First-principles data

Crystal; Symmetry; Case; Theory; Displacement d_max of the most displaced host atom [Å]
Ge3Si2; I41/amd; neutral H interstitial, 30-atom cell; r²SCAN; 0.444
tetragonal yttrium oxychloride; -; neutral lithium interstitial (Li_i), 24-atom simulation cell; r²SCAN; 0.190
Bi2Sb2SeTe5; C2/m; neutral fluorine interstitial (F_i), 30-atom simulation cell; rVV10; 0.638
IrAg2CuAl4; P3m1; neutral oxygen interstitial (O_i), 32-atom simulation cell; r²SCAN; 0.755
Nb3Ru; Fm-3m; neutral C interstitial, 32-atom cell; r²SCAN; 0.356
Sr3SeTe2; P-3m1; neutral interstitial selenium (Se_i), 24-atom simulation cell; r²SCAN; 1.140
Y2NiSi3; P6/mmm; neutral B interstitial, 24-atom cell; r²SCAN; 0.210
La3Sb2S; P-3m1; neutral Sb interstitial, 24-atom cell; r²SCAN; 2.511